Computed values

TaAlPt4 (space group F-43m, no. 216) | MACE-MPA-0 (machine-learned potential) | softest optical mode frequency at q = 0 (negative if unstable): -90.91 1/cm
ordered Mg0.75Cd0.25O (space group Pmmm, no. 47), ε = +1.5% along [100], all other strain components zero | DFT (PBEsol) | softest optical mode frequency at q = 0 (negative if unstable): 112.4 1/cm | mean clamped-ion dielectric constant: 4.005 | long-wavelength refractive index n_∞ averaged over polarisation directions: 2.001
InBPAs (space group Pmm2, no. 25) | PET-OMat-S (machine-learned potential) | softest optical mode frequency at q = 0 (negative if unstable): 85.50 1/cm
LaPdCuGa (space group R3m, no. 160) | hybrid DFT (HSE06) | softest optical mode frequency at q = 0 (negative if unstable): 54.27 1/cm
Ta2W2CN3 (space group Pmm2, no. 25) | MACE-MPA-0 (machine-learned potential) | softest optical mode frequency at q = 0 (negative if unstable): 79.99 1/cm
zircon-type ScVO4, at 8 GPa | DFT (PBEsol) | softest optical mode frequency at q = 0 (negative if unstable): 41.22 1/cm
SrNiAgGa (space group R3m, no. 160), keeping the SrNiCuGa lattice | DFT (r2SCAN) | softest optical mode frequency at q = 0 (negative if unstable): 94.11 1/cm
TaSi2 (space group Cmcm, no. 63) | hybrid DFT (HSE06) | softest optical mode frequency at q = 0 (negative if unstable): 70.77 1/cm
Ti2CrN (space group R-3m, no. 166) | hybrid DFT (HSE06) (remark: doubtful) | softest optical mode frequency at q = 0 (negative if unstable): 92.11 1/cm
Sn3H12GaN (space group R3m, no. 160) | PET-MAD-S 1.6+D3(BJ) (machine-learned potential) | softest optical mode frequency at q = 0 (negative if unstable): -38.36 1/cm
MoPd2 (space group Immm, no. 71) | hybrid DFT (HSE06) | softest optical mode frequency at q = 0 (negative if unstable): 141.2 1/cm
Ba2CuSeO6 (space group Fm-3m, no. 225) | DFT (r2SCAN) | softest optical mode frequency at q = 0 (negative if unstable): -54.56 1/cm